With SevenNet-0 (machine-learned potential), we obtain for AuPd2V (No. 123) a unit cell volume of 61.53 Å³ and a number of atoms in the cell of 4.
Calculations on Mg3ZnS2O2 (Cmmm) with SevenNet-0 (machine-learned potential) yield a volume of the conventional unit cell of 225.4 Å³ and a number of formula units Z of 2.
Calculations on cubic Laves phase Al2La with DFT-LDA yield a unit cell volume (Z = 8) of 514.0 Å³.
Calculations on Be4MgSe4Te (Imm2) with r2SCAN meta-GGA yield a unit cell volume of 398.6 Å³ and a number of atoms in the cell of 20.